Simulation summary

GGA-PBEsol gives CsRb3Sb2F10 (Amm2, No. 38) a formation energy from the elements of -2.63 eV/atom.

r2SCAN+rVV10 gives C17H16O3 (P21) a formation energy from the elements of -0.15 eV/atom.